First-principles data

Within r²SCAN, Ra$_2$ZnF$_6$ (I4/mmm) is found to have an average Bader volume of Ra of 26.3 Å3, an average Bader volume of Zn of 8.5 Å3 and an average Bader volume of F of 13.8 Å3.
CuV$_2$Te$_4$ (Pm) was studied in r²SCAN, where its average Bader volume of Cu equals 16.3 Å3, its average Bader volume of V equals 11.9 Å3 and its average Bader volume of Te equals 33.8 Å3.
CsTlSb (P$\bar{1}$) was studied in r²SCAN+rVV10, where its average Bader volume of Cs equals 40.5 Å3, its average Bader volume of Tl equals 37.3 Å3 and its average Bader volume of Sb equals 45.5 Å3.
Within r²SCAN+U, Ca$_3$Cu$_3$(AsO$_4$)$_4$ (P2$_1$/c) is found to have an average Bader volume of Ca of 12.3 Å3, an average Bader volume of Cu of 10.3 Å3, an average Bader volume of As of 7.7 Å3 and an average Bader volume of O of 15.3 Å3.
Within r²SCAN, ZnMn4S8 (F-43m) is found to have an average Bader volume of Zn of 13.3 Å3, an average Bader volume of Mn of 9.5 Å3 and an average Bader volume of S of 23.9 Å3.
Within r²SCAN+U, Cu$_4$PtO$_5$ (P2/m) is found to have an average Bader volume of Cu of 10.6 Å3, an average Bader volume of Pt of 16.8 Å3 and an average Bader volume of O of 10.6 Å3.
Within r²SCAN+rVV10, CuAlP2S6 (R3) is found to have an average Bader volume of Cu of 14.9 Å3, an average Bader volume of Al of 5.1 Å3, an average Bader volume of P of 11.3 Å3 and an average Bader volume of S of 25.9 Å3.
Within r²SCAN, Ag$_4$GaSn (Imma) is found to have an average Bader volume of Ag of 18.5 Å3, an average Bader volume of Ga of 16.0 Å3 and an average Bader volume of Sn of 22.3 Å3.
Within r²SCAN, Zr$_5$MnSb$_2$ (I4/mcm) is found to have an average Bader volume of Zr of 17.9 Å3, an average Bader volume of Mn of 21.6 Å3 and an average Bader volume of Sb of 30.6 Å3.
Y2MnSn2 (C2/m) was studied in r²SCAN, where its average Bader volume of Y equals 18.2 Å3, its average Bader volume of Mn equals 19.5 Å3 and its average Bader volume of Sn equals 34.4 Å3.
YRhCu$_4$ (F$\bar{4}$3m) was studied in r²SCAN, where its average Bader volume of Y equals 13.4 Å3, its average Bader volume of Rh equals 19.8 Å3 and its average Bader volume of Cu equals 12.9 Å3.
Mg$_3$Ni$_7$As$_4$ (C2/m) was studied in r²SCAN, where its average Bader volume of Mg equals 5.6 Å3, its average Bader volume of Ni equals 13.6 Å3 and its average Bader volume of As equals 20.0 Å3.
ordered Hf$_{1.5}$Ti$_{0.5}$Zn (P4/mmm) was studied in r²SCAN, where its average Bader volume of Hf equals 19.2 Å3, its average Bader volume of Ti equals 14.8 Å3 and its average Bader volume of Zn equals 19.5 Å3.
Within r²SCAN, EuPdP (P63/mmc) is found to have an average Bader volume of Eu of 18.8 Å3, an average Bader volume of Pd of 21.0 Å3 and an average Bader volume of P of 22.2 Å3.
BaPd2Sn5 (Immm) was studied in r²SCAN, where its average Bader volume of Ba equals 29.5 Å3, its average Bader volume of Pd equals 22.4 Å3 and its average Bader volume of Sn equals 26.8 Å3.
Within r²SCAN, NaRhF5 (C2/c) is found to have an average Bader volume of Na of 8.2 Å3, an average Bader volume of Rh of 10.8 Å3 and an average Bader volume of F of 16.0 Å3.